{"formula": "Cd3Ga3Bi3SeS2", "sg": "Cm", "xc": "BEEF-vdW", "volume of the unit cell (Z = 2) [Å³]": 749.9}
{"formula": "TcICl3", "sg": "Cc", "xc": "r2SCAN+rVV10", "cell volume (Z = 4) [Å³]": 562.6}